Calculated properties

Within r²SCAN+rVV10, Na₄BiH (C2/m) is found to have an electron effective mass along a direction 18° from [100] of 0.29 m_e, an electron effective mass along b of 0.37 m_e and an effective electron mass at 18° to the ab-plane normal of 1.0 m_e.

Tl3LaTb2Te6 (C2/m) was studied in r²SCAN+rVV10, where its m_e* along a equals 0.42 m_e, its electron effective mass along b equals 0.58 m_e and its effective electron mass along c* equals 2.9 m_e.